Computed values

Calculations on Yb [P6_3/mmc, no. 194] with r2SCAN yield a N(EF) of 1.11 per eV per atom.

With r2SCAN, we obtain for Mg4PdY [Pmma, no. 51] a N(EF) of 0.52 per eV per atom.

Calculations on Ba2Ni [P4_2/mnm, no. 136] with r2SCAN yield a N(EF) of 0.39 per eV per atom.

Calculations on AlAuPd [Cmcm, no. 63] with r2SCAN yield a N(EF) of 0.27 per eV per atom.

Calculations on AuCuZn2 [Pmmn, no. 59] with r2SCAN yield a N(EF) of 0.26 per eV per atom.

With r2SCAN, we obtain for HfZr2NiCu2Al3 [Amm2] a N(EF) of 0.44 per eV per atom.

With r2SCAN+rVV10, we obtain for La6Sb3Te2Se [C2/m] a N(EF) of 0.41 per eV per atom.

With r2SCAN, we obtain for P4U3Y [Cmmm, no. 65] a N(EF) of 0.67 per eV per atom.